According to r2SCAN+rVV10, Rb2GdYTe4 (P-3m1) has an n-type DOS effective mass of 1.1 m₀, an effective conduction band density of states (300 K) of 2.9e+19 per cm³, an energy separation to the next conduction band of the same spin of 0.01 eV, a m_h of 0.68 m₀, a valence band DOS mass of 1.9 m₀ and an effective density of states in the valence band at 300 K of 6.8e+19 per cm³.